First-principles data

Task: estimate the r2SCAN result for ThK5F9 [Cmc21, orthorhombic].
Answer: r.m.s. amplitude of vibration of potassium parallel to the a axis at 298 K 0.131 Å, K rms displacement from equilibrium along b, ⟨u_b²⟩^(1/2), at 298 K 0.129 Å, rms displacement of K along c at 298 K 0.167 Å, r.m.s. amplitude of vibration of thorium parallel to the a axis at 298 K 0.091 Å, Th rms displacement from equilibrium along b, ⟨u_b²⟩^(1/2), at 298 K 0.093 Å and rms displacement of Th along c at 298 K 0.109 Å

Q: What does r2SCAN give for Sr2PbO8H8 [P21/c, monoclinic]?
A: The valence-band hole effective mass at an angle of 7° to c is 7.0 m_0, the hole mass along the b-axis is 9.4 m_0 and the valence-band hole effective mass at an angle of 7° to the reciprocal axis a* is 9.7 m_0.

Task: estimate the r²SCAN+rVV10 shifted to the HSE06 gap result for C6H6N4O [P21/c, monoclinic].
Answer: long-wavelength limit of the optical refractive index n∞ 1.82, ε∞ 3.31, refractive index n (λ = 589 nm) 1.94, zero-frequency electronic birefringence Δn(0) 0.514, birefringence at a wavelength of 589 nm 0.664 and Abbe no. 6.5

Q: What does r2SCAN give for SnNiCu2 [Pmmn, orthorhombic]?
A: The magnitude of e²qQ/h at the Ni site is 9.51 MHz, the highest NQR transition frequency for Ni is 5.02 MHz, the EFG tensor eigenvalue Vzz for Sn is 4.05 ×10²¹ V/m² and the tin electric field gradient (EFG) asymmetry parameter is 0.02.